At the PBEsol level, hcp Ta (space group P63/mmc) shows a volume of the unit cell (2 atoms) of 36.23 Å³.

At the LDA level, WMoO6 (space group Pm) shows a cell volume of 94.61 Å³ and a number of formula units Z of 1.

At the LAK level, LaRu2P2 (space group I4/mmm, no. 139) shows a unit cell volume of 184.0 Å³ and a number of atoms in the cell of 10.

At the r²SCAN+rVV10 level, PuBr2F4 (space group P-1, no. 2) shows a unit-cell volume (Z = 1) of 145.3 Å³ and a volume per atom of 20.76 Å³.

According to HSE06, Ta2CuAgAl2 (space group C2/m) has a cell volume V of 184.6 Å³ and a number of atoms in the cell of 12.

At the r2SCAN level, Sr2CN2F2 (space group P-3m1) shows a cell volume of 117.7 Å³ and a number of formula units Z of 1.

According to HSE06, Cu2CdSnTe2S2 (space group Fmm2, no. 42) has a unit cell volume (32 atoms) of 824.0 Å³.

At the r2SCAN level, SrUO2(SeO3)2 (space group P-1, no. 2) shows a unit cell volume of 395.8 Å³ and a number of formula units Z of 2.